First-principles data

When La3NiInSbS6 [P1] (close pair) is calculated with PBEsol (remark: not the ground state; doubtful: the moment doesn't fit the electron count, so bands are partly filled on this k-mesh), the computed largest eigenvalue gap in the neighborhood of the Fermi level is 0.223 eV and the computed energy separation between the highest filled and lowest empty states is 0.000 eV.
In the lab, undoped In2O3 (corundum (α), R-3c) shows an optical gap of 3.7 eV. When Be substituting for In in corundum-type In2O3 [R-3c] (1 in 12) is calculated with HSE06, the computed largest eigenvalue gap in the neighborhood of the Fermi level is 1.903 eV, the computed energy separation between the highest filled and lowest empty states is 0.000 eV, the total magnetization of the cell is 1 Bohr magnetons and the maximum spin magnetic moment on a single atom is 0.292 Bohr magnetons.
Measurements on undoped Zn2SiO4 (willemite, R-3) find a band gap of 5.4 eV. We ran HSE06 on Pd substituting for Zn in Zn2SiO4 [I-42d] (1 in 12) and found that its computed largest eigenvalue gap in the neighborhood of the Fermi level is 2.969 eV, its computed energy separation between the highest filled and lowest empty states is 2.969 eV, its total magnetization of the cell is 2 Bohr magnetons and its maximum spin magnetic moment on a single atom is 1.397 Bohr magnetons.
When a neutral nitrogen vacancy (V_N) (site 8 of 8) in Ga3InSc4N8 [P3m1] (48-atom cell) is calculated with PBEsol (remark: doubtful: the moment doesn't fit the electron count, so bands are partly filled on this k-mesh), the computed largest eigenvalue gap in the neighborhood of the Fermi level is 0.920 eV and the computed energy separation between the highest filled and lowest empty states is 0.000 eV.
We ran r²SCAN-L on CaGeO3 perovskite [Pnma] and found that its computed largest eigenvalue gap in the neighborhood of the Fermi level is 2.533 eV and its computed energy separation between the highest filled and lowest empty states is 2.533 eV.
When P substituting for N in ZnTiN2 [I-42d] (1 in 16) is calculated with HSE06, the computed largest eigenvalue gap in the neighborhood of the Fermi level is 1.993 eV and the computed energy separation between the highest filled and lowest empty states is 1.993 eV.
We ran HISS on neutral antisite selenium on the aluminum sublattice (Se_Al) (site 1 of 2) in Al2ZnSeTe3 [P1] (35-atom cell) (remark: doubtful) and found that its computed largest eigenvalue gap in the neighborhood of the Fermi level is 0.898 eV.
We ran PBEsol on Re6Cs4Se13 [C2/c] and found that its computed largest eigenvalue gap in the neighborhood of the Fermi level is 0.986 eV and its computed energy separation between the highest filled and lowest empty states is 0.986 eV.